Computed values

## La2ZrSe5 in Pnma, orthorhombic
r²SCAN+rVV10 results
b-axis electron effective mass: 0.67 mₑ
electron m* (∥ c): 0.86 mₑ
electron mass parallel to the a-axis: 1.1 mₑ

## InUCl5 in C2/c, monoclinic
DFT-HSE06 results
calculated band gap E_g: 2.95 eV

## Cu3InTiTe4 in P21/m, monoclinic, Te vacancy defect (VTe), site 2e at 0.53 0.25 0.53
r²SCAN+rVV10 with HSE06 band edges results
remark: By its imaginary polar vibration the perfect crystal would distort at 0 K, and these numbers are for the undistorted form
charge-state transition level (+1/0) referenced to the VBM: 0.82 eV
charge-state transition level (+1/0) under the CBM: 0.13 eV

## KLaTe2 in R-3m, rhombohedral, Mg on the La site (MgLa)
r²SCAN+rVV10 with HSE06 band edges results
charge-state transition level (0/-1) referenced to the VBM: 0.55 eV
charge-state transition level (0/-1) under the CBM: 1.65 eV

## Sr3P2 in Ia-3, cubic, at 300 K
r²SCAN+rVV10 results
cubic-to-harmonic force ratio in percent at classical thermal displacements: 19
Γ_4ph as a percentage of Γ_total for heat-carrying phonons: 3
percentage contribution of tunneling to thermal conductivity: 9

## Sc2NbNi9 in P4/mmm, tetragonal
DFT-r2SCAN results
modulus of elasticity in shear: 89 GPa
E-modulus: 230 GPa

## Yb2Cu(BO3)2 in C2/m
DFT-r2SCAN results
Yb 5d projected DOS at the Fermi level (states/eV per Yb atom): 0.020
Yb 4f projected DOS at the Fermi level (states/eV per Yb atom): 5.03
Cu 3d projected DOS at the Fermi level (states/eV per Cu atom): 0.98
B 2p projected DOS at the Fermi level (states/eV per B atom): 0.007
O 2p projected DOS at the Fermi level (states/eV per O atom): 0.076

## MnSn2 in I4/mcm, tetragonal
DFT-r2SCAN results
formation energy from the elements: 0.01 eV per atom
measured: formation enthalpy -27.4 kJ/mol (tetragonal, 298 K)